Formula, Symmetry, System, Method, Remark, Result
Ga2CuLaIn, "I-4m2, tetragonal", -, MACE-MPA-0 (machine-learned potential), without LO-TO splitting, top optical phonon 220 cm-1
LuCuSn, P63mc, electrons, r2SCAN + SOC, "The undoped crystal's own electrons and holes change the coefficient by 10 μV/K or more up to 10²¹ per cm³ at 300 K, up to 10²¹ at 600 K and up to 10²¹ at 900 K, and the second set's often at heavier doping and lower temperature too. Those values hang on the overlap, and on giving electrons and holes the same relaxation time. r2SCAN can close a real gap. HSE06 gives these bands no gap", highest power factor over relaxation time (300 K) 1.6 ×10¹⁰ W/(m K² s); highest power factor over relaxation time (600 K) 6.3 ×10¹⁰ W/(m K² s); highest power factor over relaxation time (900 K) 13 ×10¹⁰ W/(m K² s)
Im-3m Na(110) on P42/mnm MoO2(101), -, -, r2SCAN+rVV10, -, work of separation 1.40 J/m²; shortest distance across 2.17 Å
Mg2B2O5 (magnesium pyroborate), "P-1, triclinic", free carriers (electrons), r2SCAN + SOC, -, highest power factor over relaxation time (300 K) 3.0 ×10¹⁰ W/(m K² s); highest power factor over relaxation time (600 K) 8.3 ×10¹⁰ W/(m K² s); highest power factor over relaxation time (900 K) 15 ×10¹⁰ W/(m K² s)
Fe_Al or Fe_Ga at the Al0.25Ga0.75As/GaAs(001) interface, -, 1.56·10¹⁴ at./cm², r2SCAN, -, "energy relative to the main interface site (in place of Ga, in the interior of GaAs) 0.00 eV; energy relative to the main interface site (in place of Ga, in the seventh atomic layer of GaAs) 0.00 eV; energy relative to the main interface site (in place of Ga, in the third atomic layer of GaAs) 0.01 eV; energy relative to the main interface site (in place of Ga, in the first atomic layer of GaAs) 0.00 eV; energy relative to the main interface site (in place of Al, in the second atomic layer of Al0.25Ga0.75As) 0.01 eV; energy relative to the main interface site (in place of Ga, in the second atomic layer of Al0.25Ga0.75As) 0.00 eV"
AgBaAs, "P63/mmc, hexagonal", free carriers (electrons), r2SCAN + SOC, "The undoped crystal's own electrons and holes change the coefficient by 10 μV/K or more up to 10¹⁸ per cm³ at 600 K and up to 10¹⁹ at 900 K, and the second set's often at heavier doping and lower temperature too. Those values, of which some even have their sign reversed, hang on the gap, and on giving electrons and holes the same relaxation time. r2SCAN usually makes a gap too narrow. HSE06 gives these bands a gap of 0.65 eV", Seebeck coefficient at 300 K (doping 1e+18 per cm³) -336 μV/K; Seebeck coefficient at 300 K (doping 1e+19 per cm³) -227 μV/K; Seebeck coefficient at 300 K (doping 1e+20 per cm³) -143 μV/K; Seebeck coefficient at 300 K (doping 1e+21 per cm³) -59 μV/K
Ru2Ca2Si2C, "C2/m, monoclinic", -, r2SCAN, -, elastic constant (C11) 141 GPa; elastic constant (C12) 58.8 GPa; elastic constant (C13) 51.8 GPa; elastic constant (C22) 192 GPa; elastic constant (C23) 65.6 GPa; elastic constant (C33) 204 GPa
NpInRb2O6, "Fm-3m, cubic", -, r2SCAN, -, mean Bader basin volume (Rb) 21.1 Å³; mean Bader basin volume (In) 11.9 Å³; mean Bader basin volume (Np) 13.0 Å³; mean Bader basin volume (O) 13.8 Å³